Simulation summary

In2Rh (I4/mcm) was studied in DFT-PBEsol, where its volume of the conventional unit cell equals 233.2 Å³ and its number of atoms in the cell equals 12.
Within DFT (LDA), MgZnO2 (P-4m2) is found to have a cell volume V of 45.34 Å³, a number of formula units Z of 1 and a volume per atom of 11.33 Å³.
Within MS0, NaCd2InSe4 (I-42m) is found to have a unit cell volume of 477.1 Å³, a number of atoms in the cell of 16 and a volume per atom of 29.82 Å³.
Within DFT-r2SCAN, KMgN3O6 (R3) is found to have a unit cell volume (hexagonal axes) of 396.5 Å³, a number of formula units Z of 3 and a volume per atom of 12.02 Å³.
Sn4Hg2Se3Te3 (Pm) was studied in DFT-r2SCAN, where its cell volume V (12 atoms) equals 375.8 Å³.
Within MACE-MPA-0 (machine-learned potential), ordered PbTe0.75S0.25 (Pm-3m) is found to have a unit cell volume of 269.8 Å³ and a number of atoms in the cell of 8.
TlZnF3 (Pm-3m) was studied in DFT-r2SCAN, where its unit-cell volume equals 70.00 Å³ and its number of formula units Z equals 1.
ZnHg4SSeTe3 (Cm) was studied in r²SCAN+D3(BJ)-ATM, where its cell volume V (20 atoms) equals 602.6 Å³ and its volume per atom equals 30.13 Å³.
Cu3MgGaGeO6 (C2) was studied in DFT-r2SCAN, where its conventional cell volume equals 260.9 Å³, its number of atoms in the cell equals 24 and its volume per atom equals 10.87 Å³.
RhGe2 (Fm-3m) was studied in DFT-HSE06, where its unit cell volume equals 202.3 Å³ and its number of formula units Z equals 4.
LaRuAsO (P4/nmm) was studied in DFT-PBEsol, where its conventional cell volume (8 atoms) equals 141.0 Å³.
MgLiBi (F-43m) was studied in PET-OMAD-S (machine-learned potential), where its unit cell volume equals 271.6 Å³ and its number of formula units Z equals 4.